Simulation summary

Rb2BrF [P4/nmm] by r2SCAN+rVV10 -> electric field gradient (EFG) V_zz at bromine nuclei -1.16 ×10²¹ V/m², bromine electric field gradient (EFG) asymmetry parameter 0.00, size of the Br NMR quadrupolar coupling C_Q 8.67 MHz, highest nuclear quadrupole resonance frequency of bromine 4.33 MHz, electric field gradient (EFG) V_zz at fluorine nuclei -0.20 ×10²¹ V/m², fluorine electric field gradient (EFG) asymmetry parameter 0.00
AgBi2InS5 [Cmc21], substitutional Ni impurity at the In site by HSE06 (remark: further charges may be stable) -> (1-/2-) CTL above the VBM 1.76 eV, (1-/2-) CTL below the CBM 0.10 eV
BaSrPdGa [R3m], at 2 GPa by PET-OMAD-S (machine-learned potential) -> lowest ω_opt(Γ) (< 0 if imaginary) 49.89 cm-1
In6SnBi [P4/mmm] by r2SCAN -> per-atom electron population of the occupied Sn(5p) states 2.3, occupied Sn 5p band centre relative to E_F -2.99 eV, per-atom electron population of the occupied Bi(6s) states 1.8, occupied Bi 6s band centre relative to E_F -10.63 eV, per-atom electron population of the occupied Bi(6p) states 3.0, occupied Bi 6p band centre relative to E_F -2.79 eV
NdNiO3 [Pnma] by r2SCAN -> mass per unit volume 7.56 g/cm³, E_compound − E_competing phases -68 meV atom⁻¹, N(E_F) 0.11 per eV per atom
Sc4Pd2Pt [R-3m] by r2SCAN -> avg. Bader vol. (Sc) 12.0 Å³, avg. Bader vol. (Pd) 31.4 Å³, avg. Bader vol. (Pt) 26.8 Å³
Mg2[B2O4(OH)](OH) [P21/c] by r2SCAN -> effective mass of electrons normal to the (100) plane 0.39 m0, m_e*[001] 0.55 m0, conduction-band effective mass along b 0.55 m0
Y2HfIr2In3 [Amm2] by r2SCAN -> width of the energy range where the principal components of Re ε differ in sign 0.00 eV, average imaginary part of the interband relative permittivity (800–2500 nm) 49
CuAlTeSe [I212121], p-type carriers by r2SCAN + SOC (remark: The undoped crystal's own electrons and holes change the coefficient by 10 μV/K or more up to 10¹⁸ per cm³ at 900 K, and the second set's often at heavier doping and lower temperature too. Those values hang on the gap, and on giving electrons and holes the same relaxation time. r2SCAN usually makes a gap too narrow. HSE06 gives these bands a gap of 1.70 eV) -> largest ratio of power factor to scattering time at 300 K 14 ×10¹⁰ W/(m K² s), largest ratio of power factor to scattering time at 600 K 39 ×10¹⁰ W/(m K² s), largest ratio of power factor to scattering time at 900 K 58 ×10¹⁰ W/(m K² s)
Ni2In2O5 [P2/c] by r2SCAN+U -> cell volume per atom 11 Å^3/atom
FeNi3 [Pmmm] by r2SCAN -> elastic constant C44 143 GPa, elastic constant C55 52.5 GPa, elastic constant C66 135 GPa
BaAg3Si2 [C2/m] by r2SCAN -> elastic constant C46 2.7 GPa
BaCo2In9 [P6/mmm] by r2SCAN -> bulk modulus 64 GPa
K2VSe2S [P-1] by r2SCAN+rVV10 -> size of the S NMR quadrupolar coupling C_Q 3.44 MHz, highest nuclear quadrupole resonance frequency of sulfur 1.74 MHz
H-type La2Si2O7 by r2SCAN -> pressure derivative of the highest mode frequency 5.4 cm-1/GPa, γ_i of the highest-frequency mode 0.43, B 81 GPa
delafossite AgAlO2 [R-3m], Ti on Al's site by r2SCAN with HSE06 band edges (remark: further charges may be stable) -> free-to-bound emission linewidth at 300 K (hole capture in charge state 0) 0.43 eV